{"formula": "Ni₂FeO₄", "sg": "Fd3̄m, #227", "xc": "r2SCAN+U", "remark": "metallic, and in good metals electrons carry most of the heat", "carrier thermal conductivity LσT at 300 K calculated with PBEsol [W/m-K]": 2.3, "B/G ratio": 3.46, "longitudinal elastic wave velocity (vl) [km s⁻¹]": 6.92, "transverse sound velocity [km s⁻¹]": 3.16, "average elastic wave velocity vm [km s⁻¹]": 3.56, "Debye temp. [K]": 492, "theoretical minimum κL [W/m-K]": 1.6}